DFT results

At the r2SCAN+rVV10 level, F-43m ThNiSn(110) with a P21/m TiS3(10-1) overlayer shows an ideal work of separation of 2.57 J m⁻², a shortest nearest-neighbor distance across the interface of 2.23 Å and an interface dipole Δ of 1.29 eV.
According to DFT-r2SCAN, FePa2S6 (space group P21/c) has an absolute value of the spin moment μS at the Fe site (SOC included) of 3.32 μ_B.
At the DFT-r2SCAN level, LaNi2Al (space group Pmma) shows a ratio of absorption cross-section to particle volume for a small sphere suspended in water at wavelengths of 400 to 700 nm of 18 μm²/μm³ and a ratio of absorption cross-section to particle volume for a small sphere suspended in water at wavelengths of 700 to 1350 nm of 5.4 μm²/μm³.
At the SevenNet-0+D3(BJ) (machine-learned potential) level, InAl2As2Sb (space group Pm) shows a V/N of 26.3 Å³/atom.
According to r2SCAN+U, Tl3CdNp2O9 (space group P-3m1) has a formation energy per atom of -1.96 eV per atom.
According to r2SCAN+rVV10, MgBi2 (space group Cmcm) has a CIELAB lightness of 89, a colour parameter a* of -1, a CIE 1976 b* coordinate of 6 and a CIE 1976 a,b chroma of 6.
At the DFT-HSE06 level, Ag2SnS2Te (space group Cmc21) shows a calculated VBM–CBM gap of 1.03 eV.
According to r2SCANh, MgB12H9 (space group C2) has a calculated minimum vertical gap between the valence and conduction bands of 4.29 eV, a crystallographic density Dx of 1.04 g/cm³ and a ΔE vs. competing phases of -6 meV atom⁻¹.
At the r2SCAN+rVV10 level, Pnma YAlO3(001) with a Fm-3m MgS(100) overlayer shows an ideal work of separation of 1.13 J m⁻², a shortest nearest-neighbor distance across the interface of 2.02 Å and an interface dipole Δ of 0.0746 eV.
At the r2SCAN + spin-orbit coupling level, free holes in Mg6CdZnO8 (space group P4/mmm) shows a thermoelectric power (TEP) at 600 K with doping of 1e+18 per cubic centimetre of 575 μV K⁻¹, a thermoelectric power (TEP) at 600 K with doping of 1e+19 per cubic centimetre of 377 μV K⁻¹, a thermoelectric power (TEP) at 600 K with doping of 1e+20 per cubic centimetre of 179 μV K⁻¹ and a thermoelectric power (TEP) at 600 K with doping of 1e+21 per cubic centimetre of 29 μV K⁻¹.
According to PBE0, Ge on Al's site next to Ge on Al's site in alpha-Al2O3 (space group R-3c) has a binding energy Eb for (Ge_{Al}–Ge_{Al})^{2+} from Ge_{Al}^{1+} + Ge_{Al}^{1+} (energy released on pairing) of -0.42 eV, a binding energy Eb for (Ge_{Al}–Ge_{Al})^{0} from Ge_{Al}^{1-} + Ge_{Al}^{1+} (energy released on pairing) of 0.67 eV and a binding energy Eb for (Ge_{Al}–Ge_{Al})^{2-} from Ge_{Al}^{1-} + Ge_{Al}^{1-} (energy released on pairing) of -0.24 eV.
According to r2SCAN+rVV10, Fm-3m HfN(100) with a Fm-3m PtSn2(111) overlayer has an ideal work of separation of 1.53 J m⁻², a shortest nearest-neighbor distance across the interface of 2.97 Å and a contact potential difference (CPD) of 2.15 eV.
According to DFT-HSE06, the (011) surface of SrSbF5 (space group Pbcm) (ending in F over 2 F, from the bulk band edges) has a conduction band minimum below the vacuum level of 1.56 eV.
According to DFT-r2SCAN, Sc2Au2Zn3 (space group C2/m) has an elastic tensor component C46 of -0.2 GPa.
According to DFT-HSE06, Li2AgGaSiS5 (space group P21) has a V/N of 20.4 Å³/atom.
According to DFT-r2SCAN, ZrNiPdAl (space group P-3m1) has an unscreened free-carrier plasma energy ħω_p of 4.23 eV, a minimum unscreened plasma energy over polarizations of 3.35 eV, a lowest plasmon energy of 14.34 eV, a solar absorptance of an opaque sample of 47 %, a visible light transmittance of a 10 nm film of 28 % and a spectral width of the indefinite-permittivity range of 0.00 eV.
According to DFT-r2SCAN, Sr4IrAg (space group C2/c) has a DOS at EF with SOC of 0.58 per eV per atom.
According to r2SCAN+U, BaFeCr2O8 (space group C2/m) has an electron effective mass for density of states calculations of 1.1 m₀, an effective density of states at the conduction band edge at 300 K of 3.1e+19 cm⁻³, an energy difference from the first conduction band to the next with the same spin of 0.21 eV, an exchange splitting between the conduction band minima of the two spin channels of 0.32 eV, a hole effective mass of 4.3 m₀ and a density-of-states mass md* for holes of 5.7 m₀.
According to DFT-HSE06, a v_{Al} center in ordered Ga0.5Al0.5P (space group P-4m2) (remark: further charges may be stable) has a (3+/1+) charge transition level above the VBM of 0.67 eV, a (3+/1+) charge transition level below the CBM of 1.61 eV, a (1+/2−) charge transition level above the VBM of 1.24 eV, a (1+/2−) charge transition level below the CBM of 1.05 eV, a (2−/3−) charge transition level above the VBM of 1.64 eV and a (2−/3−) charge transition level below the CBM of 0.65 eV.
At the DFT-HSE06 level, Cd4BeS5 (space group I-4) shows a calculated VBM–CBM gap of 2.60 eV.
At the DFT-HSE06 level, C on O's site in Ba2Nb2O7 (space group Cmc21) (site 4a at 0 0.4 0.28) (remark: further charges may be stable) shows a (4+/3+) charge transition level above the VBM of 1.90 eV, a (4+/3+) charge transition level below the CBM of 2.36 eV, a (3+/2+) charge transition level above the VBM of 2.48 eV, a (3+/2+) charge transition level below the CBM of 1.77 eV, a (2+/2−) charge transition level above the VBM of 2.81 eV and a (2+/2−) charge transition level below the CBM of 1.44 eV.
According to DFT-r2SCAN, Sc4CBi2 (space group I4/mmm) has a d ln μ/d ln V of the magnetic moment μ of 0.19 and a bulk modulus of 74.1 GPa.
According to DFT-r2SCAN, Hg2CdZnS4 (space group P2) has a bulk modulus of 63 GPa.
At the r2SCAN+rVV10 level, a (10-2) slab of C14H20CoCuN4O12 (space group P-1) (half a layer of H2O2 termination above H, from the bulk band edges) shows a surface IP of 5.10 eV.